Calculated properties

MgCd2ZnO4 (P3m1) by revPBE → cell volume 120.5 Å³, number of atoms in the cell 8
tetragonal bismuth oxide (Bi₂O₃) (P4₂/nmc, no. 137) by r2SCAN meta-GGA → cell volume (20 atoms) 341.2 Å³
Pd3Au3Sn2 (P-6m2) by DFT (PBEsol) → cell volume (Z = 1) 136.7 Å³
tetragonal PtAl₄Ge (P4/mmm, no. 123) by PET-OMat-S (machine-learned potential) → cell volume 109.4 Å³, number of atoms in the cell 6, volume per atom 18.24 Å³
monoclinic KNaAgCl₃ (P2₁/m, no. 11) by r²SCAN+rVV10 → cell volume 300.6 Å³, number of atoms in the cell 12, volume per atom 25.05 Å³
tetragonal CrRu₃Si₂ (P4/mmm, no. 123) by r2SCAN meta-GGA → cell volume (Z = 1) 76.14 Å³
tetragonal LuTiSn (P4/nmm, no. 129) by DFT-LDA → cell volume (6 atoms) 129.9 Å³
CaB2C2 (I4/mcm) by r2SCAN meta-GGA → cell volume 210.8 Å³, number of atoms in the cell 20, volume per atom 10.54 Å³
orthorhombic Sr₂CuAuIn₄ (Amm2, no. 38) by HISS → cell volume (Z = 2) 403.9 Å³
cubic CuZrF6 (Fm-3m) by rev-vdW-DF2 → cell volume 524.6 Å³, number of atoms in the cell 32
orthorhombic CaLa₂Zn (Immm, no. 71) by DFT (PBEsol) → cell volume (8 atoms) 238.2 Å³, volume per atom 29.77 Å³
trigonal ordered WS₁.₅Te₀.₅ (P3m1, no. 156) by rev-vdW-DF2 → cell volume 117.6 Å³, number of atoms in the cell 6
NiCu2Zn (P4/mmm) by vdW-DF-C09 → cell volume 45.61 Å³, number of formula units Z 1, volume per atom 11.40 Å³
rhombohedral Ca₂AuB (R3m, no. 160) by SevenNet-l3i5 (machine-learned potential) → cell volume (hexagonal axes, Z = 3) 314.6 Å³, volume per atom 26.22 Å³
cubic MnRh (Pm3̄m, no. 221) by DFT (PBE) → cell volume 27.91 Å³, number of atoms in the cell 2
cubic SnHg₃S₄ (P4̄3m, no. 215) by r²SCAN+SOC → cell volume 220.6 Å³, number of atoms in the cell 8
V7Re (I4/mmm) by DFT-LDA → cell volume (Z = 2) 204.2 Å³
cubic NiRhIn₂ (Fm3̄m, no. 225) by r²SCAN+rVV10 → cell volume (16 atoms) 251.4 Å³
trigonal HgZn₃Te₄ (P3m1, no. 156) by DFT (PBE) → cell volume 250.2 Å³, number of formula units Z 1
monoclinic CuTaO₃ (C2/m, no. 12) by r2SCAN meta-GGA → cell volume (Z = 8) 549.6 Å³
cubic NbZrAl₄ (F4̄3m, no. 216) by DFT (PBEsol) → cell volume (Z = 4) 394.6 Å³
monoclinic Sr₂SiF₈ (C2/m, no. 12) by DFT-LDA → cell volume 294.4 Å³, number of atoms in the cell 22
rhombohedral MgAl₇ (R3̄m, no. 166) by DFT (PBEsol) → cell volume (hexagonal axes, Z = 3) 404.4 Å³
tetragonal ScHfPd₆ (P4/mmm, no. 123) by r2SCAN meta-GGA → cell volume 126.0 Å³, number of atoms in the cell 8
NiLa3O (Pm-3m) by SG4 → cell volume (5 atoms) 116.2 Å³, volume per atom 23.24 Å³
orthorhombic K₂LiNbSe₄ (Fddd, no. 70) by r²SCAN+rVV10 → cell volume (64 atoms) 1903 Å³
TiZrSn2Sb2 (P4mm) by r²SCAN+D3(BJ)-ATM → cell volume (6 atoms) 135.9 Å³, volume per atom 22.64 Å³
monoclinic AlRuVO₅ (P2/c, no. 13) by r²SCAN+U → cell volume (32 atoms) 319.0 Å³
tetragonal CsCuO (I4₁/amd, no. 141) by r2SCAN meta-GGA → cell volume (Z = 8) 648.7 Å³, volume per atom 27.03 Å³
trigonal dititanium carbide (Ti₂C) (P3̄m1, no. 164) by DFT (PBEsol) → cell volume 38.84 Å³, number of atoms in the cell 3
monoclinic PbSc₂Br₆Cl₂ (P2, no. 3) by rev-vdW-DF2 → cell volume (11 atoms) 345.1 Å³, volume per atom 31.37 Å³
monoclinic ZrWTe₄ (P2/m, no. 10) by optB88-vdW → cell volume 174.3 Å³, number of formula units Z 1